[r²SCAN+rVV10 shifted to the HSE06 gap] lithium calcium bismuth antimonide (Li₃Ca₃Bi₂Sb) (space group P6̄2m, hexagonal): refractive index at long wavelengths = 3.12, electronic permittivity = 9.74, refractive index at 589 nm = 3.95, birefringence at long wavelengths = 0.021, birefringence at 589 nm = 0.379, onset of direct absorption at 1 per μm = 1.50 eV
[r²SCAN+rVV10 shifted to the HSE06 gap] CsNa5Sb2 (space group Immm): refractive index at long wavelengths = 2.63, electronic permittivity = 6.93, refractive index at 589 nm = 3.06, birefringence at long wavelengths = 0.039, birefringence at 589 nm = 0.313, onset of direct absorption at 1 per μm = 0.78 eV
[r²SCAN+rVV10 shifted to the HSE06 gap] Rb2Li2TiS4 (space group P42/mcm): refractive index at long wavelengths = 2.02, electronic permittivity = 4.07, refractive index at 589 nm = 2.11, birefringence at long wavelengths = 0.014, birefringence at 589 nm = 0.018, Abbe number = 15
[r²SCAN+rVV10 shifted to the HSE06 gap] Fr3Cu3As2 (space group R-3m): refractive index at long wavelengths = 2.62, electronic permittivity = 6.85, refractive index at 589 nm = 3.08, birefringence at long wavelengths = 0.095, birefringence at 589 nm = 0.205, onset of direct absorption at 1 per μm = 1.94 eV
[r²SCAN+rVV10 shifted to the HSE06 gap] C₇H₆CuN₅ (space group P2₁, monoclinic): refractive index at long wavelengths = 1.83, electronic permittivity = 3.35, refractive index at 589 nm = 1.90, birefringence at long wavelengths = 0.114, birefringence at 589 nm = 0.131, Abbe number = 15
[r²SCAN+rVV10 shifted to the HSE06 gap] C₅H₈O₄ (space group C2/c, monoclinic): refractive index at long wavelengths = 1.59, electronic permittivity = 2.53, refractive index at 589 nm = 1.60, birefringence at long wavelengths = 0.092, birefringence at 589 nm = 0.096, Abbe number = 67
[r²SCAN+U shifted to the HSE06 gap] cobaltkieserite (CoSO₄·H₂O): refractive index at long wavelengths = 1.65, electronic permittivity = 2.72, refractive index at 589 nm = 1.66, birefringence at long wavelengths = 0.063, birefringence at 589 nm = 0.066, Abbe number = 63 [expt.: refractive index 1.639 (at 589 nm, single value)]
[r²SCAN+rVV10 shifted to the HSE06 gap] SrLaBr5 (space group P21/m): refractive index at long wavelengths = 1.88, electronic permittivity = 3.52, refractive index at 589 nm = 1.92, birefringence at long wavelengths = 0.021, birefringence at 589 nm = 0.024, Abbe number = 28
[r²SCAN+rVV10 shifted to the HSE06 gap] mercury tin fluoride (Hg₂SnF₆) (space group P1̄, triclinic): refractive index at long wavelengths = 1.81, electronic permittivity = 3.27, refractive index at 589 nm = 1.87, birefringence at long wavelengths = 0.282, birefringence at 589 nm = 0.361, Abbe number = 16
[r²SCAN shifted to the HSE06 gap] lithium yttrium zirconium selenide (Li₃Y₃ZrSe₈) (space group R3̄m, rhombohedral): refractive index at long wavelengths = 2.55, electronic permittivity = 6.51, refractive index at 589 nm = 2.85, birefringence at long wavelengths = 0.165, birefringence at 589 nm = 0.278, onset of direct absorption at 1 per μm = 2.25 eV
[r²SCAN shifted to the HSE06 gap] triclinic CaSi₂O₅: refractive index at long wavelengths = 1.71, electronic permittivity = 2.93, refractive index at 589 nm = 1.72, birefringence at long wavelengths = 0.034, birefringence at 589 nm = 0.035, Abbe number = 78
[r²SCAN+rVV10 shifted to the HSE06 gap] Fr₂LiCmI₆ (space group Fm3̄m, cubic): refractive index at long wavelengths = 1.92, electronic permittivity = 3.70, refractive index at 589 nm = 1.98, Abbe number = 25, onset of direct absorption at 1 per μm = 4.15 eV, calculated onset above band gap = 0.11 eV
[r²SCAN+rVV10 shifted to the HSE06 gap] Fr₂SbCl₅ (space group I4mm, tetragonal): refractive index at long wavelengths = 1.81, electronic permittivity = 3.28, refractive index at 589 nm = 1.86, birefringence at long wavelengths = 0.109, birefringence at 589 nm = 0.130, Abbe number = 24
[r²SCAN+rVV10 shifted to the HSE06 gap] barium protactinium sulfide (BaPa₂S₆) (space group P3̄1m, trigonal): refractive index at long wavelengths = 2.38, electronic permittivity = 5.66, refractive index at 589 nm = 2.57, birefringence at long wavelengths = 0.197, birefringence at 589 nm = 0.271, Abbe number = 7.9
[r²SCAN+rVV10 shifted to the HSE06 gap] K₂AgSbS₄ (space group Pnn2, orthorhombic): refractive index at long wavelengths = 2.21, electronic permittivity = 4.90, refractive index at 589 nm = 2.38, birefringence at long wavelengths = 0.094, birefringence at 589 nm = 0.099, onset of direct absorption at 1 per μm = 2.48 eV
[r²SCAN shifted to the HSE06 gap] Ba₂Si₃O₈ (space group P2₁/c, monoclinic): refractive index at long wavelengths = 1.62, electronic permittivity = 2.63, refractive index at 589 nm = 1.64, birefringence at long wavelengths = 0.023, birefringence at 589 nm = 0.023, Abbe number = 67 [expt.: refractive index 1.625 (at 589 nm, middle principal value)]